Simulation summary

With r²SCAN, we obtain for LiRhP (space group P4/nmm, No. 129) an interband ε2 (0.5 eV) of 21, an interband ε2 (0.75 eV) of 22, an interband ε2 (1 eV) of 14, an interband ε2 (1.25 eV) of 8.5, an interband ε2 (1.5 eV) of 5.5 and an interband ε2 (2 eV) of 7.0.

Calculations on La5Se5S2 (space group C2/m, No. 12) with r2SCAN+rVV10 yield an interband ε2 (3 eV) of 1.7 and an interband ε2 (5 eV) of 8.6.

Calculations on Mg2ZnGa3 (space group Cm, No. 8) with r²SCAN yield an interband ε2 (0.5 eV) of 21, an interband ε2 (0.75 eV) of 23, an interband ε2 (1 eV) of 22, an interband ε2 (1.25 eV) of 26, an interband ε2 (1.5 eV) of 39 and an interband ε2 (2 eV) of 50.

Calculations on YIr3B2 (space group P6/mmm, No. 191) with r²SCAN yield an interband ε2 (3 eV) of 18 and an interband ε2 (5 eV) of 11.

With r2SCAN+rVV10, we obtain for 2H-NbSe2 (space group P63/mmc) an interband ε2 (3 eV) of 11 and an interband ε2 (5 eV) of 12.

With r²SCAN, we obtain for CaAgO2 (space group Cmmm) an interband ε2 (0.5 eV) of 27, an interband ε2 (0.75 eV) of 27, an interband ε2 (1 eV) of 15, an interband ε2 (1.25 eV) of 8.3, an interband ε2 (1.5 eV) of 8.7 and an interband ε2 (2 eV) of 3.6.

Calculations on BaYSn3 (space group Cmcm, No. 63) with r²SCAN yield an interband ε2 (0.5 eV) of 27, an interband ε2 (0.75 eV) of 21, an interband ε2 (1 eV) of 25, an interband ε2 (1.25 eV) of 24, an interband ε2 (1.5 eV) of 18 and an interband ε2 (2 eV) of 13.

With r2SCAN+rVV10, we obtain for LaAuBi (space group R-3m) an interband ε2 (0.5 eV) of 68, an interband ε2 (0.75 eV) of 38, an interband ε2 (1 eV) of 32, an interband ε2 (1.25 eV) of 21, an interband ε2 (1.5 eV) of 13 and an interband ε2 (2 eV) of 12.

With r²SCAN, we obtain for BaAu2GaSn (space group P4/nmm) an interband ε2 (0.5 eV) of 48, an interband ε2 (0.75 eV) of 33, an interband ε2 (1 eV) of 24, an interband ε2 (1.25 eV) of 24, an interband ε2 (1.5 eV) of 20 and an interband ε2 (2 eV) of 17.

Calculations on Ca2PdGa6 (space group P-3m1) with r²SCAN yield an interband ε2 (0.5 eV) of 77, an interband ε2 (0.75 eV) of 66, an interband ε2 (1 eV) of 58, an interband ε2 (1.25 eV) of 47, an interband ε2 (1.5 eV) of 31 and an interband ε2 (2 eV) of 19.

Calculations on La4SiTeSe2 (space group P2/m, No. 10) with r2SCAN+rVV10 yield an interband ε2 (3 eV) of 5.4 and an interband ε2 (5 eV) of 8.6.

With r2SCAN+rVV10, we obtain for CaBiAuSe3 (space group P21/m) an interband ε2 (0.5 eV) of 34, an interband ε2 (0.75 eV) of 7.8, an interband ε2 (1 eV) of 4.2, an interband ε2 (1.25 eV) of 3.8, an interband ε2 (1.5 eV) of 3.9 and an interband ε2 (2 eV) of 5.7.

Calculations on Zr3PdC (space group Cmcm) with r²SCAN yield an interband ε2 (0.5 eV) of 68, an interband ε2 (0.75 eV) of 45, an interband ε2 (1 eV) of 34, an interband ε2 (1.25 eV) of 33, an interband ε2 (1.5 eV) of 28 and an interband ε2 (2 eV) of 18.

With r2SCAN+rVV10, we obtain for InTe (space group P6_3/mmc, No. 194) an interband ε2 (3 eV) of 22 and an interband ε2 (5 eV) of 7.8.

With r²SCAN, we obtain for Rh4Sb3As (space group Pm) an interband ε2 (3 eV) of 14 and an interband ε2 (5 eV) of 14.

Calculations on Pr2Zn5Sn (space group Cmcm, No. 63) with r²SCAN yield an interband ε2 (0.5 eV) of 62, an interband ε2 (0.75 eV) of 42, an interband ε2 (1 eV) of 33, an interband ε2 (1.25 eV) of 29, an interband ε2 (1.5 eV) of 26 and an interband ε2 (2 eV) of 17.

Calculations on La2Pt4Sn3Ge (space group P-4m2, No. 115) with r²SCAN yield an interband ε2 (0.5 eV) of 64, an interband ε2 (0.75 eV) of 45, an interband ε2 (1 eV) of 28, an interband ε2 (1.25 eV) of 21, an interband ε2 (1.5 eV) of 17 and an interband ε2 (2 eV) of 13.

With r²SCAN, we obtain for URh6Si4 (space group P-6m2, No. 187) an interband ε2 (3 eV) of 15 and an interband ε2 (5 eV) of 8.8.

Calculations on BaGeSi (space group Pmmm) with r²SCAN yield an interband ε2 (0.5 eV) of 22, an interband ε2 (0.75 eV) of 17, an interband ε2 (1 eV) of 10, an interband ε2 (1.25 eV) of 7.0, an interband ε2 (1.5 eV) of 8.9 and an interband ε2 (2 eV) of 10.

With r²SCAN, we obtain for Ni3Cu2Al2 (space group C2/m) an interband ε2 (0.5 eV) of 72, an interband ε2 (0.75 eV) of 41, an interband ε2 (1 eV) of 35, an interband ε2 (1.25 eV) of 30, an interband ε2 (1.5 eV) of 23 and an interband ε2 (2 eV) of 15.

Calculations on Sr2Ga3Al4Sn (space group P-4m2) with r²SCAN yield an interband ε2 (0.5 eV) of 27, an interband ε2 (0.75 eV) of 26, an interband ε2 (1 eV) of 18, an interband ε2 (1.25 eV) of 17, an interband ε2 (1.5 eV) of 23 and an interband ε2 (2 eV) of 30.

With r²SCAN, we obtain for Cu8GaAl2 (space group C2/m, No. 12) an interband ε2 (0.5 eV) of 96, an interband ε2 (0.75 eV) of 35, an interband ε2 (1 eV) of 14, an interband ε2 (1.25 eV) of 7.8, an interband ε2 (1.5 eV) of 5.8 and an interband ε2 (2 eV) of 8.2.

With r²SCAN, we obtain for BaNi6P2 (space group P4/mmm, No. 123) an interband ε2 (3 eV) of 8.6 and an interband ε2 (5 eV) of 5.8.

With r2SCAN+rVV10, we obtain for Sr3Zn2Sb4 (space group C2/m, No. 12) an interband ε2 (0.5 eV) of 2.1, an interband ε2 (0.75 eV) of 1.6, an interband ε2 (1 eV) of 2.1, an interband ε2 (1.25 eV) of 2.5, an interband ε2 (1.5 eV) of 2.7 and an interband ε2 (2 eV) of 5.7.

With r²SCAN, we obtain for SrLaIn4 (space group Imm2, No. 44) an interband ε2 (0.5 eV) of 61, an interband ε2 (0.75 eV) of 37, an interband ε2 (1 eV) of 36, an interband ε2 (1.25 eV) of 26, an interband ε2 (1.5 eV) of 27 and an interband ε2 (2 eV) of 22.

Calculations on PdCu2Al4 (space group I4/mmm, No. 139) with r²SCAN yield an interband ε2 (0.5 eV) of 37, an interband ε2 (0.75 eV) of 16, an interband ε2 (1 eV) of 17, an interband ε2 (1.25 eV) of 16, an interband ε2 (1.5 eV) of 14 and an interband ε2 (2 eV) of 28.

Calculations on AgZr6N4 (space group Cmcm, No. 63) with r²SCAN yield an interband ε2 (0.5 eV) of 85, an interband ε2 (0.75 eV) of 45, an interband ε2 (1 eV) of 34, an interband ε2 (1.25 eV) of 27, an interband ε2 (1.5 eV) of 26 and an interband ε2 (2 eV) of 18.

Calculations on CaAu5 (space group F-43m, No. 216) with r²SCAN yield an interband ε2 (3 eV) of 8.9 and an interband ε2 (5 eV) of 4.2.

Calculations on NbRu2Au (space group P4/mmm) with r²SCAN yield an interband ε2 (0.5 eV) of 23, an interband ε2 (0.75 eV) of 35, an interband ε2 (1 eV) of 35, an interband ε2 (1.25 eV) of 36, an interband ε2 (1.5 eV) of 48 and an interband ε2 (2 eV) of 51.

With r²SCAN, we obtain for Li3NdBi2 (space group P-3m1, No. 164) an interband ε2 (0.5 eV) of 0.26, an interband ε2 (0.75 eV) of 0.07, an interband ε2 (1 eV) of 4.5, an interband ε2 (1.25 eV) of 9.5, an interband ε2 (1.5 eV) of 18 and an interband ε2 (2 eV) of 14.

Calculations on Ca2NbIr4Ge3 (space group P-4m2, No. 115) with r²SCAN yield an interband ε2 (3 eV) of 16 and an interband ε2 (5 eV) of 8.9.

Calculations on Ti3Mn2In (space group P4/mmm) with r²SCAN yield an interband ε2 (3 eV) of 22 and an interband ε2 (5 eV) of 11.